{"formula": "wurtzite GaN", "sg": "P6₃mc, no. 186", "case": "point defect Cd_Ga", "xc": "DFT-HSE06", "remark": "further charges may be stable", "zero phonon line (electron capture at charge 0) [eV]": 2.63, "mean phonon energy (electron capture at charge 0) [meV]": 59}
{"formula": "Pb7S2Se2Te3", "sg": "R-3m", "xc": "DFT-r2SCAN", "hole mass (harmonic mean over directions) [m_e]": 0.151}
{"formula": "Ni3Rh13", "sg": "Amm2", "xc": "PBEsol+DMFT at 600 K with a fixed double counting, paramagnetic", "paramagnet's gap by DMFT [eV]": 0.0, "mass enhancement by DMFT": 1.40, "electronic heat capacity coefficient γ by DMFT, per formula unit [mJ/(mol K²)]": 82.6, "largest instantaneous local moment along one axis by DMFT [μB]": 1.33, "paramagnet's largest lasting local moment along one axis by DMFT [μB]": 0.20}
{"formula": "PdSnS4", "sg": "C2/m", "xc": "DFT (LDA)", "lowest optical phonon at the zone centre (negative if imaginary) [cm⁻¹]": 105.5}